DFT results

Task: estimate the r2SCAN+U and HSE06 result for NaDyNiWO₆ (space group P2₁) (remark: signs depend on the cell's orientation).
Answer: piezoelectric strain coefficient (d14) 0.7 pC/N, piezoelectric strain coefficient (d16) 2.6 pC/N, piezoelectric strain coefficient (d21) 1.6 pC/N, piezoelectric strain coefficient (d22) 0.8 pC/N, piezoelectric strain coefficient (d23) 0.8 pC/N and piezoelectric strain coefficient (d25) -2.4 pC/N

Task: estimate the r²SCAN result for Lu₃Y₁₃O₂₄ (space group C2) (remark: signs depend on the cell's orientation).
Answer: piezoelectric strain coefficient (d14) 0.1 pC/N, piezoelectric strain coefficient (d16) -0.1 pC/N, piezoelectric strain coefficient (d21) 0.0 pC/N, piezoelectric strain coefficient (d22) 0.0 pC/N, piezoelectric strain coefficient (d23) 0.1 pC/N and piezoelectric strain coefficient (d25) 0.0 pC/N